Ga3Hf3Ir2 (P-62m, No. 189), Ir-193 Mossbauer data / DFT-r2SCAN / Ir Mössbauer isomer shift with respect to iridium metal 1.78 mm/s
NbCo4Ir (F-43m), 193Ir Mössbauer spectrum / DFT-r2SCAN / Ir Mössbauer isomer shift with respect to iridium metal 0.24 mm/s / Mössbauer quadrupole splitting of iridium 0.00 mm/s
IrTeI (P21/m), 193Ir Mössbauer spectrum / r²SCAN+rVV10 / Ir Mössbauer isomer shift with respect to iridium metal -0.77 mm/s
IrSr3Zn (Pmmn, No. 59), Ir-193 Mossbauer data / DFT-r2SCAN / Ir Mössbauer isomer shift with respect to iridium metal 1.75 mm/s
B2IrW2 (Immm, No. 71), Ir-193 Mossbauer data / DFT-r2SCAN / Ir Mössbauer isomer shift with respect to iridium metal 0.49 mm/s
Ba6IrPt2 (R-3, No. 148), Ir-193 Mossbauer data / DFT-r2SCAN / Ir Mössbauer isomer shift with respect to iridium metal 2.84 mm/s
H3IrLu (Cmcm, No. 63), Ir-193 Mossbauer data / DFT-r2SCAN / Ir Mössbauer isomer shift with respect to iridium metal 0.32 mm/s
IrLa8Ru3 (Cm, No. 8), Ir-193 Mossbauer data / DFT-r2SCAN / Ir Mössbauer isomer shift with respect to iridium metal 3.51 mm/s
YIrB4 (Pbam), 193Ir Mössbauer spectrum / DFT-r2SCAN / Ir Mössbauer isomer shift with respect to iridium metal -0.09 mm/s
YRhIrB2 (I-4m2), 193Ir Mössbauer spectrum / DFT-r2SCAN / Ir Mössbauer isomer shift with respect to iridium metal 0.60 mm/s
Ir3Si2Sr (P6/mmm, No. 191), Ir-193 Mossbauer data / DFT-r2SCAN / Ir Mössbauer isomer shift with respect to iridium metal -0.17 mm/s
IrLa2Sn2 (C2/m, No. 12), Ir-193 Mossbauer data / DFT-r2SCAN / Ir Mössbauer isomer shift with respect to iridium metal 0.33 mm/s
CaCuIrLa (Amm2, No. 38), Ir-193 Mossbauer data / DFT-r2SCAN / Ir Mössbauer isomer shift with respect to iridium metal 2.29 mm/s
TiNbRhIr (I-4m2), 193Ir Mössbauer spectrum / DFT-r2SCAN / Ir Mössbauer isomer shift with respect to iridium metal 1.53 mm/s
Au2Ba5Ir (C2/c, No. 15), Ir-193 Mossbauer data / DFT-r2SCAN / Ir Mössbauer isomer shift with respect to iridium metal 3.20 mm/s
Ir2La6O (P21/c, No. 14), Ir-193 Mossbauer data / DFT-r2SCAN / Ir Mössbauer isomer shift with respect to iridium metal 2.77 mm/s
Cu3Ga4IrSr2 (P-4m2, No. 115), Ir-193 Mossbauer data / DFT-r2SCAN / Ir Mössbauer isomer shift with respect to iridium metal 0.50 mm/s